Computed values

| Formula | Symmetry | Case | Theory | Remark | Result |
|---|---|---|---|---|---|
| a-Al₀.₅₅Sc₀.₃₅Si₀.₁O₁.₅₅ | - | - | r2SCAN+rVV10 | a learned potential made the glass | harmonic phonon specific heat at 100 K 0.234 J/(g K); harmonic phonon specific heat at 150 K 0.398 J/(g K); harmonic phonon specific heat at 200 K 0.538 J/(g K); harmonic phonon specific heat at 250 K 0.649 J/(g K); harmonic phonon specific heat at 300 K 0.736 J/(g K); harmonic phonon specific heat at 400 K 0.854 J/(g K) |
| BaAg2GeS4 | I-42m | electrons | HSE06 + spin-orbit coupling | - | Seebeck coefficient at 300 K and a carrier concentration of 1e+18 cm⁻³ -310 μV/K; Seebeck coefficient at 300 K and a carrier concentration of 1e+19 cm⁻³ -133 μV/K; Seebeck coefficient at 300 K and a carrier concentration of 1e+20 cm⁻³ -36 μV/K |
| NaSc(SeO3)2 | Pnma | - | DFT-r2SCAN | - | NN Se–O separation 1.69 angstrom; NN Sc–O separation 2.06 angstrom; NN Na–O separation 2.47 angstrom |
| K₂TaNbO₆ | I4mm | - | MACE-MPA-0 (machine-learned potential) | - | mixing enthalpy with respect to P4mm KNbO₃ and P4mm KTaO₃ 0.658 meV per atom |
| C16H13ClO2 | P1 | - | r2SCAN+rVV10 | - | computed min. direct gap 2.94 eV |
| FeZr₆Cl₁₄ | Cmce | at 600 K | r2SCAN+rVV10 | - | lattice contribution to the thermal conductivity 0.82 W/(m·K); phonon thermal conductivity of the isotopically pure crystal 0.82 W/(m·K); phonon thermal conductivity κph in grains of size 100 nm 0.67 W/(m·K); thermal diffusivity α (lattice only) 0.52 mm²/s; isochoric volumetric heat capacity 1.58 MJ/(m³ K); heat-capacity-weighted relative anharmonic linewidth (% of phonon frequency) 4.3 |
| Y7SbP5 | Cmcm | - | r2SCAN+rVV10 | - | E above hull 0.0 meV per atom; cohesive energy (E_coh) 5.62 eV/atom; ρ 4.71 g/cm3; heat of formation with spin-orbit effects included -1.701 eV/atom |
| La₂ZnPdO₆ | P2₁/c | - | DFT-r2SCAN | - | shear modulus μ 60 GPa; Young modulus 159 GPa |
| B-tantalum pentoxide | - | Ce_Ta defect | DD-RSH-CAM | - | E(+1/0) - E_VBM 1.66 eV; donor ionization energy (+1/0) 4.05 eV; acceptor ionization energy (0/-1) 1.73 eV; E_CBM - E(0/-1) 3.98 eV; E(-1/-2) - E_VBM 4.29 eV; E_CBM - E(-1/-2) 1.42 eV |
| Ag₆In₂Al | C2/c | - | DFT-r2SCAN | - | Ag 4d orbital occupancy per atom 9.8; barycentre of the filled part of the Ag 4d band referenced to the Fermi energy -5.36 eV; In 5s orbital occupancy per atom 1.4; barycentre of the filled part of the In 5s band referenced to the Fermi energy -5.73 eV; In 5p orbital occupancy per atom 2.4; barycentre of the filled part of the In 5p band referenced to the Fermi energy -3.48 eV |
| Mg₃BN₃ (magnesium boron nitride) | P4/mmm | Mgᵢ defect, in the growth that favours it most | r2SCAN with HSE06 band edges | further charges may be stable | formation energy E_f of the defect with charge +2 for a Fermi level at the top of the valence band 2.37 eV |
| RbK₂PrV₂O₈ | P-3m1 | - | DFT-r2SCAN | 4f levels left out | E above hull 23 meV per atom; ρ 3.58 g/cm3 |
| hexagonal bismuth phosphate | P3₁21 | - | DFT-r2SCAN | - | B/G ratio 1.53; compressional wave velocity 4.68 km s⁻¹; vt 2.77 km s⁻¹; mean sound velocity vm 3.07 km s⁻¹; Debye temperature (ΘD) 368 K; minimum phonon thermal conductivity 0.92 W/(m·K) |
| Sc₂TiO₅ | Cmc2₁ | - | DFT-r2SCAN | - | ρ 3.62 g/cm3; cohesive energy (E_coh) 7.03 eV/atom |
| Sc6Ir5Ag | Immm | - | DFT-r2SCAN | metallic, and in good metals electrons carry most of the heat | B/G ratio 2.96; compressional wave velocity 4.64 km s⁻¹; vt 2.24 km s⁻¹; mean sound velocity vm 2.52 km s⁻¹; Debye temperature (ΘD) 291 K; minimum phonon thermal conductivity 0.77 W/(m·K) |
| Ag₂CoTi₂S₆ | C2/m | - | r2SCAN shifted to the HSE06 gap | - | computed energy difference ΔE (absorption onset minus band gap) 0.21 eV; direct absorption onset at α = 10 μm⁻¹ 1.75 eV; α_direct at λ = 589 nm 13 per μm; ideal solar cell efficiency for a 0.5 μm thick absorber with direct absorption only 26.3 % |
| Ta4PtZn2 | P6/mmm | (30-32) surface | DFT-r2SCAN | - | γ_surf 2.56 J/m2 |
| PbCeAg₂Cl₈ | P2/m | - | r2SCAN+rVV10 shifted to the HSE06 gap | - | refractive index at 589 nm for light polarized at 45° to a 1.54; index of refraction along b at a wavelength of 589 nm 2.13; refractive index at 589 nm at 43° to the c axis 2.86 |
| CdMn₂TiO₆ | R3 | - | r2SCAN+U | - | avg. Bader vol. (Cd) 13.8 Å3; avg. Bader vol. (Mn) 8.2 Å3; avg. Bader vol. (Ti) 7.0 Å3; avg. Bader vol. (O) 12.1 Å3 |
| Tl₂CdZnF₆ | P4/mmm | -1.2% biaxial strain in the (001) plane | DFT-r2SCAN | doubtful: two programs disagree under PBEsol | lowest zone-centre optic mode frequency (negative when imaginary) -29.31 1/cm |
| Zr₃SnSi | Cmmm | - | DFT-HSE06 | - | density of electronic states g(E) within roughly 0.2 eV on either side of the Fermi level 0.548 states/eV per atom |
| epsilon-Fe2N-type ditungsten carbide | - | -1% biaxial strain in the (11-20) plane | DFT-PBEsol | - | optical reflectance for 589 nm light 48.48 %; real refractive index (589 nm) 3.321; k at 589 nm 2.667; real refractive index (193 nm) 2.161; k at 193 nm 2.142 |
| Ni3RuPt12 | P4/mmm | - | DFT-r2SCAN | - | avg. Bader vol. (Ni) 9.9 Å3; avg. Bader vol. (Ru) 13.0 Å3; avg. Bader vol. (Pt) 15.8 Å3 |
| Au₂Cu₃NiSn₂ | Amm2 | - | DFT-r2SCAN | - | cell volume per atom 15.7 Å^3/atom |